Simulation summary

Compound; Symmetry; Theory; Remark; Result
TiRuRhAl; F-43m; PET-OMat-S (machine-learned potential); -; volume of the conventional unit cell (16 atoms) 225.4 Å³
TaSiC2; P3m1; AM05; -; volume of the conventional unit cell (Z = 2) 97.50 Å³
BiMg2HfO6; R3; r²SCAN; -; "volume of the conventional unit cell (hexagonal axes, 30 atoms) 358.8 Å³; volume per atom 11.96 Å³"
Cd2SnGeO6; R3; GGA-PBE; -; "volume of the conventional unit cell (hexagonal axes) 381.9 Å³; number of formula units Z 3; volume per atom 12.73 Å³"
Hg3Zn3P4; P-43m; PET-OMat-S (machine-learned potential); -; "volume of the conventional unit cell 219.5 Å³; number of atoms in the cell 10"
LaTaP2Cl2; R-3m; GGA-PBE; -; volume of the conventional unit cell (hexagonal axes, 18 atoms) 418.5 Å³
Sc6NiSb2; P-62m; r²SCAN; -; volume of the conventional unit cell (9 atoms) 197.7 Å³
SrRhP; P21/c; r²SCAN+rVV10; -; volume of the conventional unit cell (Z = 4) 254.6 Å³
Dy2Pt4Ga3; R-3m; r²SCAN; -; volume of the conventional unit cell (hexagonal axes, Z = 6) 974.7 Å³
Ti3MoCN; Amm2; GGA-PBEsol; -; "volume of the conventional unit cell 147.4 Å³; number of formula units Z 2"
CuPt-ordered InGaAs2; R3m; r²SCAN; -; volume of the conventional unit cell (hexagonal axes, 12 atoms) 307.3 Å³
KSnSb; P63mc; rev-vdW-DF2; -; "volume of the conventional unit cell (6 atoms) 219.0 Å³; volume per atom 36.50 Å³"
BaPb3S4; I4/mmm; r²SCAN+rVV10; -; "volume of the conventional unit cell 445.4 Å³; number of atoms in the cell 16"
MnW5Si2; P-4m2; r²SCAN; -; volume of the conventional unit cell (Z = 1) 113.8 Å³
Ti3Mo3C2N4; P-3m1; PET-OMAD-S (machine-learned potential); -; "volume of the conventional unit cell 119.2 Å³; number of formula units Z 1; volume per atom 9.931 Å³"
CdGa2S4; P-42m; HSEsol; -; volume of the conventional unit cell (Z = 1) 154.8 Å³
popovite (Cu5O2(AsO4)2); -; r²SCAN+U; -; "volume of the conventional unit cell (Z = 1) 196.5 Å³; volume per atom 11.56 Å³"
ScGa; Pm-3m; r²SCAN; -; "volume of the conventional unit cell 37.34 Å³; number of atoms in the cell 2; volume per atom 18.67 Å³"
MnAl2O4; Pnma; r²SCAN+U; -; "volume of the conventional unit cell 294.6 Å³; number of formula units Z 4"
Sr2Y2Cu2SeSTe4; Amm2; r²SCAN; -; volume of the conventional unit cell (24 atoms) 652.2 Å³
TaNbCo2Si4; P-4m2; PET-OMat-S (machine-learned potential); -; "volume of the conventional unit cell 107.8 Å³; number of atoms in the cell 8"
In2GaPuBr6; R3; r²SCAN+rVV10; -; "volume of the conventional unit cell (hexagonal axes) 1050 Å³; number of atoms in the cell 30"
Sc2FeIr3; P63/mmc; r²SCAN; -; volume of the conventional unit cell (Z = 2) 193.0 Å³
Ag2SnTeSe2; Cc; r²SCAN+rVV10; -; "volume of the conventional unit cell 697.2 Å³; number of atoms in the cell 24"
TiCr5Ga2; P-4m2; PET-OMat-S (machine-learned potential); -; "volume of the conventional unit cell (8 atoms) 101.9 Å³; volume per atom 12.74 Å³"
In5Sn; Cmmm; r²SCAN; -; "volume of the conventional unit cell 317.9 Å³; number of formula units Z 2"
CdGa4As4S; R3m; r²SCANh; -; volume of the conventional unit cell (hexagonal axes, Z = 3) 692.1 Å³
BaCaSnBi; Pmmm; MS-B86bl; -; volume of the conventional unit cell (Z = 1) 136.8 Å³
Ba2MnSe4; I4/mmm; r²SCAN; not the ground state; volume of the conventional unit cell (Z = 2) 399.1 Å³
Y2SbSe; R-3m; LDA; -; volume of the conventional unit cell (hexagonal axes, Z = 3) 300.4 Å³
WVF6Cl2; Fm-3m; PET-OMat-S (machine-learned potential); -; "volume of the conventional unit cell 606.4 Å³; number of formula units Z 4; volume per atom 15.16 Å³"
Mg6FeNiO8; Fm-3m; GGA-PBE; not the ground state; "volume of the conventional unit cell 613.9 Å³; number of atoms in the cell 64"